Calculated properties

PBE+D3 gives Mg3CdTe4 (P-43m, #215) (remark: doubtful: it includes the strain energy of another functional's geometry) an energy of mixing from CdTe and MgTe in the F-43m structure of -0.980 meV/atom.